First-principles data

| Formula | Space group | Theory | Vibrational entropy (50 K) [J/(mol K)] | Vibrational entropy (100 K) [J/(mol K)] | Vibrational entropy (200 K) [J/(mol K)] | Vibrational entropy (298 K) [J/(mol K)] | Vibrational entropy (600 K) [J/(mol K)] | Vibrational entropy (1000 K) [J/(mol K)] |
|---|---|---|---|---|---|---|---|---|
| copper indium aluminum sulfide (Cu2InAlS4) | #121 | r²SCAN | 28.8 | 80.8 | 171.2 | 238.4 | 369.6 | 469.6 |
| Sr2Cu(BO3)2 | P21/c | r²SCAN | 15 | 56 | 140 | 208 | 358 | 485 |
| barium cobalt oxide (BaCoO2) | #152 | r2SCAN+U | 12.8 | 38.0 | 82.0 | 114.4 | 178.8 | 228.4 |
| BaZnS2 | Pnma | r2SCAN+rVV10 | 18.8 | 53.2 | 106.4 | 142.4 | 209.6 | 260.0 |
| CsO3 | P21/c | r²SCAN | 31.2 | 69.2 | 117.2 | 148.4 | 208.8 | 257.2 |
| Y2Mo3O12 | Pba2 | r²SCAN | 36 | 112 | 262 | 377 | 626 | 830 |
| Sr6ScCr(BO3)6 | #148 | r2SCAN+U | 32 | 138 | 371 | 563 | 995 | 1363 |
| ilmenite-type MgSnO3 | R-3 | r²SCAN | 3.0 | 15.0 | 49.0 | 81.5 | 155.5 | 216.0 |
| bismuth copper oxide (BiCu6O8) | #225 | r²SCAN | 20 | 76 | 201 | 310 | 542 | 724 |
| hafnium nickel boride (Hf3Ni20B6) | #225 | r²SCAN | 38 | 177 | 476 | 708 | 1172 | 1531 |
| olivine-type Mg2GeS4 | - | r²SCAN | 11.9 | 47.6 | 123.9 | 182.0 | 296.1 | 383.6 |
| Y2CoGeO6 | #14 | r2SCAN+U | 8 | 39 | 117 | 186 | 338 | 460 |
| rubidium praseodymium selenide (RbPrSe2) | #166 | r2SCAN+rVV10 | 27.2 | 72.8 | 134.4 | 172.8 | 241.6 | 292.4 |
| vanadium iron phosphide (VFeP) | #62 | r²SCAN | 1.5 | 11.1 | 37.8 | 60.6 | 108.0 | 145.2 |
| potassium palladium sulfide (K2Pd3S4) | #70 | r²SCAN | 47.7 | 119.7 | 234.0 | 314.1 | 464.4 | 577.8 |
| nickel platinum silicide (NiPtSi2) | #11 | r²SCAN | 8.0 | 30.4 | 74.8 | 108.0 | 173.6 | 223.6 |
| barium strontium manganese sulfide (BaSrMnS3) | #62 | r2SCAN+rVV10 | 21.6 | 69.6 | 148.8 | 202.8 | 303.6 | 379.2 |
| La-Al compound LaAl4 | #139 | r²SCAN | 14.5 | 47.0 | 106.0 | 149.0 | 232.0 | 294.5 |
| Bi4Te3S3 | #160 | r2SCAN+rVV10 | 87 | 200 | 351 | 447 | 618 | 745 |
| rubidium praseodymium telluride (RbPrTe4) | #125 | r2SCAN+rVV10 | 59.4 | 135.6 | 231.0 | 288.6 | 392.4 | 468.6 |
| sodalite-type Li4Al3Si3O12Cl | - | r²SCAN | 16 | 71 | 212 | 343 | 653 | 922 |
| FeCoAl12 | Amm2 | r²SCAN | 17 | 76 | 220 | 335 | 561 | 736 |
| C16 Zr2Ni | #140 | r²SCAN | 10.5 | 37.5 | 80.4 | 108.3 | 159.3 | 197.4 |
| silver nickel gallium fluoride (AgNiGaF6) | #163 | r2SCAN+U | 27.0 | 73.8 | 162.9 | 233.1 | 376.2 | 487.8 |